DFT results

Be$_2$PbS$_3$ in P$\bar{3}$m1 / r2SCAN+D3(BJ) / density of states within about 0.2 eV of the Fermi level 0.076 states/eV per atom